Calculated properties

tetragonal Ni12IrZn3 (space group P4/mmm); r2SCAN meta-GGA; resistivity × MFP, worst axis 18.8 ×10⁻¹⁶ Ω m²; spin polarisation of the current 26 %
monoclinic La4RuAg2 (space group C2/m); r2SCAN meta-GGA; resistivity × MFP, worst axis 26.6 ×10⁻¹⁶ Ω m²
orthorhombic Sc3Rh4As4 (space group Immm); r2SCAN meta-GGA; resistivity × MFP, worst axis 38.7 ×10⁻¹⁶ Ω m²
orthorhombic SrAg5Ga2 (space group Immm); r2SCAN meta-GGA; resistivity × MFP, worst axis 18.6 ×10⁻¹⁶ Ω m²
Ho4Co3Ga16 (space group P4/mmm); r2SCAN meta-GGA; resistivity × MFP, worst axis 97.4 ×10⁻¹⁶ Ω m²
tetragonal Sr2Pd4In3Ga (space group P-4m2); r2SCAN meta-GGA; resistivity × MFP, worst axis 33.4 ×10⁻¹⁶ Ω m²
monoclinic FeRh2Ir (space group Cm); r2SCAN meta-GGA; resistivity × MFP, worst axis 21.9 ×10⁻¹⁶ Ω m²
HfRuGe (space group P-62m); r2SCAN meta-GGA; resistivity × MFP, worst axis 58.0 ×10⁻¹⁶ Ω m²
hexagonal Sr4Ag9In13 (space group P-6m2); r2SCAN meta-GGA; resistivity × MFP, worst axis 32.6 ×10⁻¹⁶ Ω m²
rhombohedral Sc4Ir2CuZn (space group R-3m); r2SCAN meta-GGA; resistivity × MFP, worst axis 11.0 ×10⁻¹⁶ Ω m²
orthorhombic NdRe4Si2 (space group Pnnm); r2SCAN meta-GGA; resistivity × MFP, worst axis 89.0 ×10⁻¹⁶ Ω m²
orthorhombic CaYIrGa (space group Amm2); r2SCAN meta-GGA; resistivity × MFP, worst axis 18.5 ×10⁻¹⁶ Ω m²
tetragonal MnFe2Ru (space group I4/mmm); r2SCAN meta-GGA; resistivity × MFP, worst axis 11.1 ×10⁻¹⁶ Ω m²; spin polarisation of the current -32 %
trigonal Sc3Sb2S (space group P-3m1); r2SCAN meta-GGA; resistivity × MFP, worst axis 53.8 ×10⁻¹⁶ Ω m²
orthorhombic La6ZnGa5 (space group Immm); r2SCAN meta-GGA; resistivity × MFP, worst axis 25.5 ×10⁻¹⁶ Ω m²
tetragonal Mn2CoGaC (space group P4/mmm); r2SCAN meta-GGA; resistivity × MFP, worst axis 14.8 ×10⁻¹⁶ Ω m²; spin polarisation of the current 11 %
La12Ni5Zn (space group Immm); r2SCAN meta-GGA; resistivity × MFP, worst axis 32.9 ×10⁻¹⁶ Ω m²
Mn2Co2NiPtGa2 (space group P-4m2); r2SCAN meta-GGA; resistivity × MFP, worst axis 14.0 ×10⁻¹⁶ Ω m²; spin polarisation of the current 90 %
tetragonal V4Mo5Cr (space group P4/mmm); r2SCAN meta-GGA; resistivity × MFP, worst axis 9.30 ×10⁻¹⁶ Ω m²
CaPdCuGe2 (space group I-4m2); r2SCAN meta-GGA; resistivity × MFP, worst axis 12.4 ×10⁻¹⁶ Ω m²
rhombohedral YScAu4Ga2 (space group R-3m); r2SCAN meta-GGA; resistivity × MFP, worst axis 13.3 ×10⁻¹⁶ Ω m²
CaV2Ir2 (space group I4/mmm); r2SCAN meta-GGA; resistivity × MFP, worst axis 25.8 ×10⁻¹⁶ Ω m²
Co2B (space group I4/mcm); r2SCAN meta-GGA; resistivity × MFP, worst axis 16.0 ×10⁻¹⁶ Ω m²; spin polarisation of the current 51 %
Y2CuIn3 (space group Cm); r2SCAN meta-GGA; resistivity × MFP, worst axis 24.4 ×10⁻¹⁶ Ω m²; spin polarisation of the current 13 %